Simulation summary

At the DFT (PBE) level, fluorite cadmium(II) fluoride (Fm-3m) shows a unit cell volume of 165.6 Å³, a number of formula units Z of 4 and a volume per atom of 13.80 Å³.
According to DFT-LDA, ordered Hf0.25Zr0.75Se2 (P-4m2) has a unit cell volume (12 atoms) of 271.6 Å³.
At the DFT (PBEsol) level, SnHgS2 (P-3m1) shows a cell volume of 100.6 Å³ and a number of formula units Z of 1.
According to r²SCAN+rVV10, Pt3CuSnGe3 (Pm) has a volume of the unit cell of 134.2 Å³ and a number of formula units Z of 1.
At the r2SCAN meta-GGA level, InGa2BSb4 (R3m) shows a unit cell volume (hexagonal axes) of 665.2 Å³ and a number of atoms in the cell of 24.
At the DFT (PBE) level, simple cubic Bi (Pm-3m) shows a volume of the conventional unit cell (1 atom) of 35.52 Å³.
According to r2SCAN meta-GGA, TiGaAl (I41/amd) has a volume of the conventional unit cell (Z = 8) of 369.6 Å³.
According to MACE-MPA-0 (machine-learned potential), Mo2CrPdN (P4/mmm) has a volume of the conventional unit cell (5 atoms) of 66.09 Å³ and a volume per atom of 13.22 Å³.
At the r2SCAN meta-GGA level, YMg4Pd15 (P4/mmm) shows a unit cell volume of 312.2 Å³ and a number of formula units Z of 1.
According to DFT (PBE), LiCuHfSe3 (Cmc21) has a unit cell volume (Z = 4) of 518.9 Å³.
At the PET-OMat-S (machine-learned potential) level, In8N5P3 (P3m1) shows a volume of the unit cell of 313.0 Å³ and a number of formula units Z of 1.
According to PET-OMat-S (machine-learned potential), CsRbH2Br2Cl2 (C2) has a unit-cell volume of 524.6 Å³ and a number of atoms in the cell of 16.
According to r2SCAN meta-GGA, CuFe2S3 (Cmc21) has a volume of the unit cell (Z = 4) of 440.9 Å³ and a volume per atom of 18.37 Å³.
According to MACE-MPA-0 (machine-learned potential), NiAs-type vanadium monophosphide has a volume of the conventional unit cell of 52.74 Å³ and a number of atoms in the cell of 4.
According to DFT-LDA, GaAl4As4Bi (I-4m2) has a unit-cell volume of 482.7 Å³ and a number of formula units Z of 2.
According to MACE-MPA-0 (machine-learned potential), Al5P2As2Sb (R3m) has a unit cell volume (hexagonal axes) of 697.9 Å³, a number of formula units Z of 3 and a volume per atom of 23.26 Å³.
According to r2SCAN meta-GGA, SiSn (P-6m2) has a volume of the unit cell of 108.4 Å³ and a number of formula units Z of 2.
According to r2SCAN meta-GGA, Rh2Au3Zn4 (P-3m1) has a unit cell volume of 132.7 Å³ and a number of formula units Z of 1.
At the r2SCAN meta-GGA level, Ba2SrPt2 (C2/m) shows a unit cell volume (Z = 2) of 345.9 Å³ and a volume per atom of 34.59 Å³.
According to r²SCAN+rVV10, BaCuTeF (P4/nmm) has a unit cell volume of 180.2 Å³ and a number of atoms in the cell of 8.
At the DFT (PBE) level, C40 tantalum disilicide (P6422) shows a unit cell volume (9 atoms) of 132.5 Å³.
According to DFT-LDA, CdCN2 (R-3m) has a volume of the conventional unit cell (hexagonal axes, Z = 3) of 151.1 Å³.
At the r2SCAN meta-GGA level, SrYRh6B4 (Pmmm) shows a cell volume (12 atoms) of 159.2 Å³ and a volume per atom of 13.27 Å³.
At the r2SCAN meta-GGA level, α-germanium shows a cell volume (8 atoms) of 183.0 Å³ and a volume per atom of 22.87 Å³.
According to r2SCAN meta-GGA, Hf2Pt3Ni3 (Pmmm) has a unit cell volume of 115.1 Å³ and a number of formula units Z of 1.
According to r2SCAN meta-GGA, Ta2NbN3S3 (P-1) has a unit cell volume (18 atoms) of 324.2 Å³.
According to r2SCAN meta-GGA, YNi2Ga2 (I4/mmm) has a unit cell volume (10 atoms) of 161.4 Å³.
According to r2SCAN meta-GGA, vacancy-ordered double perovskite rubidium hexabromostannate(IV) (Fm-3m) has a volume of the conventional unit cell (36 atoms) of 1243 Å³ and a volume per atom of 34.53 Å³.
According to DFT-LDA, InLiO (P4/mmm) has a volume of the conventional unit cell (3 atoms) of 37.99 Å³.
At the HSE06 hybrid DFT level, InGa2AlSb4 (C2/m) shows a cell volume of 396.2 Å³, a number of formula units Z of 2 and a volume per atom of 24.77 Å³.
According to r²SCAN+D3(BJ), tin ditelluride (P21/c) has a unit cell volume of 444.7 Å³ and a number of atoms in the cell of 12.
At the r2SCAN meta-GGA level, Th6NiC4 (Cmcm) shows a cell volume V (44 atoms) of 922.7 Å³ and a volume per atom of 20.97 Å³.